Calculated properties

According to r²SCAN, hexagonal Ti<sub>3</sub>Fe<sub>2</sub>Ga<sub>3</sub> (space group No. 189) has an energy above the hull (EAH) of 88 meV per atom, a cohesive energy E<sub>c</sub> of 4.31 eV/atom, a Fermi-level density of states of 0.60 per eV per atom, a bare Sommerfeld coefficient of 11.28 mJ/(mol K²) and a ρ of 6.58 g/cc.